Compound & Space group & Functional & Result \\
\hline
orthorhombic Sc2InO & No. 63 & r2SCAN & unit-cell volume (Z = 4) 279.8 Å³; volume per atom 17.49 Å³ \\
cubic Hg4SeS3 & No. 215 & r²SCAN+rVV10 & unit cell volume 213.1 Å³; number of atoms in the cell 8 \\
orthorhombic Na6CS & No. 47 & WC & volume of the conventional unit cell (8 atoms) 214.0 Å³ \\
LaBrClI & Pm & r2SCAN & unit cell volume (8 atoms) 259.0 Å³ \\